First-principles data

At the PET-OMat-S (machine-learned potential) level, Y3N2 (C2/m, #12) shows a unit cell volume of 184.1 Å³, a number of formula units Z of 2 and a volume per atom of 18.41 Å³.

At the LDA level, Ga2AlN2As (P3m1, #156) shows a volume of the conventional unit cell (Z = 1) of 82.67 Å³.

At the r2SCAN level, VHfCN (P4/nmm, #129) shows a cell volume (8 atoms) of 84.74 Å³.

At the r2SCAN level, BaNb7O9 (P4/mmm, #123) shows a unit cell volume of 219.6 Å³ and a number of formula units Z of 1.

At the r2SCAN level, Ca2Pd3Si (R-3m, #166) shows a cell volume V (hexagonal axes) of 327.1 Å³ and a number of formula units Z of 3.

At the r2SCAN+D3(BJ) level, C2Cl4S2 (P21/c, #14) shows a cell volume V of 350.5 Å³ and a number of formula units Z of 2.

According to PBEsol, Y3C (R-3c, #167) has a unit cell volume (hexagonal axes, 24 atoms) of 574.8 Å³.

At the LDA level, Zr2SbP (P63/mmc, #194) shows a cell volume V of 162.8 Å³ and a number of formula units Z of 2.

According to r2SCAN+D3(BJ), CrB-type VB has a unit cell volume of 70.64 Å³ and a number of formula units Z of 4.

According to GAM, AgAlSe2O8 (C2/m, #12) has a cell volume V of 337.0 Å³ and a number of atoms in the cell of 24.

At the PBEsol level, ScIn2BN4 (R3m, #160) shows a unit cell volume (hexagonal axes) of 306.9 Å³ and a number of formula units Z of 3.

At the r2SCAN level, IrInSn (P4/nmm, #129) shows a cell volume (Z = 2) of 128.3 Å³ and a volume per atom of 21.38 Å³.